First-principles data

trigonal Mg3Nb6O11 (P-3m1, #164), (0001) surface plane by DFT-r2SCAN → work function 3.2 eV
KPdAsS4 (I4/mcm) by r2SCAN+rVV10 → calculated E_gap 1.5 eV